formula & symmetry & functional & remark & result \\
\hline
C2 Hf1 Ta1 & Cm, No. 8 & PBE & - & unit-cell volume (Z = 6) 284.3 Å³ \\
zinc-blende InP & - & CHGNet 0.3.0 (machine-learned potential) & - & unit-cell volume 211.4 Å³; number of atoms in the cell 8; volume per atom 26.43 Å³ \\
Al1 Au1 Ca1 & P-62m, No. 189 & HSE06 & - & unit-cell volume (9 atoms) 194.4 Å³; volume per atom 21.60 Å³ \\
Sc6AlN7 & Immm & PBEsol & - & unit-cell volume (28 atoms) 301.8 Å³; volume per atom 10.78 Å³ \\
Zn2SbNi3O8 & R-3m & optPBE-vdW & not the ground state & unit-cell volume (hexagonal axes, Z = 3) 467.5 Å³ \\
tetragonal spinel MgMn2O4 & - & r²SCAN & - & unit-cell volume 303.8 Å³; number of atoms in the cell 28 \\
Cd1 Na2 S1 Se3 Sn1 & Cm, No. 8 & PBEsol & - & unit-cell volume 466.9 Å³; number of formula units Z 2 \\
Cs2WO4 & Pnma & r2SCAN+rVV10 & - & unit-cell volume 631.4 Å³; number of atoms in the cell 28 \\
Ge2 Hf1 Si2 Zr3 & Pm, No. 6 & PBE & - & unit-cell volume 145.6 Å³; number of formula units Z 1 \\
ordered Al0.5Ga0.5Co & Fm-3m, No. 225 & SOGGA & - & unit-cell volume 180.1 Å³; number of atoms in the cell 16 \\
LiBiHf2O6 & Fm-3m & PBEsol & - & unit-cell volume 534.2 Å³; number of atoms in the cell 40 \\
matlockite-type LaOI & - & PBE & - & unit-cell volume (6 atoms) 176.5 Å³ \\